Calculated properties

tetragonal CuIr (P4/mmm, tetragonal) by PBEsol => density 16.47 g/cm³, mean distance to the nearest neighbour 2.626 Å, lattice constant a 2.644 Å, lattice constant c 3.688 Å, mean distance from the Cu site to its 12 nearest neighbours 2.632 Å